InSnP14 in Pnma by DFT-r2SCAN -> crystal binding energy relative to isolated atoms 3.33 eV/atom, electronic DOS g(E_F) 0.34 per eV per atom, bare linear specific-heat coefficient γ_b 13.0 mJ/(mol K²), D_calc 3.09 g/cm3, heat of formation with spin-orbit effects included -0.018 eV/atom
Sc5Sn3 in I4/mcm, #140 by DFT-r2SCAN -> E_hull 31 meV/atom, crystal binding energy relative to isolated atoms 4.46 eV/atom, electronic DOS g(E_F) 0.52 per eV per atom, bare linear specific-heat coefficient γ_b 9.92 mJ/(mol K²), D_calc 5.18 g/cm3, heat of formation with spin-orbit effects included -0.723 eV/atom